Simulation summary

When rhombohedral Co1 Fe4 Sn2 (R$\bar{3}$m, No. 166) is calculated with SevenNet-0 (machine-learned potential), the conventional cell volume (hexagonal axes, Z = 3) is 294.7 Å³.
When tetragonal Al5 Cu1 Ni4 (P4/mmm, No. 123) is calculated with MACE-MPA-0 (machine-learned potential), the unit cell volume (Z = 1) is 121.8 Å³.